DFT results

Crystal & Symmetry & Theory & Unit cell volume (40 atoms) [Å³] \\
\hline
BF$_{8}$Ta & No. 19 & r2SCAN meta-GGA & 550.8 \\